Task: estimate the r²SCAN+rVV10 result for ordered InAs₀.₁₂₅P₀.₈₇₅ (#216).
Answer: unit-cell volume (64 atoms) 1651 Å³